[hybrid DFT (HSE06)] Fe9O10 (space group P-1): magnetic moment per formula unit = 0.00 μB
[DFT (r2SCAN)] Zr5RuSb3 (space group P63/mcm): magnetic moment per formula unit = 0.00 μB
[DFT (r2SCAN)] Ag9Ge2O8(NO3) (space group P1): magnetic moment per formula unit = 0.00 μB
[DFT (r2SCAN)] tetragonal ZrNb₃ (space group P4/nmm): magnetic moment per formula unit = 0.00 μB